Simulation summary

DD-RSH-CAM predicts that NaBC (P-6m2) has a computed energy band gap of 1.1 eV.
HSE06 gives Ba3In2WO9 (barium indium tungsten oxide) (P-3m1) a computed energy band gap of 4.0 eV.